HSE06 hybrid DFT gives LiCrSnS4 (Imma) a calculated energy band gap of 1.79 eV.
r2SCAN meta-GGA predicts that Sr2ScPaO6 (P21/c, No. 14) has a calculated energy band gap of 3.82 eV.
HSE06 hybrid DFT gives B2H6 (diborane) (P21/c, No. 14) a calculated energy band gap of 6.80 eV.
HSE06 hybrid DFT gives TiMo5RuAg (Pmm2, No. 25) a calculated energy band gap of 0.00 eV.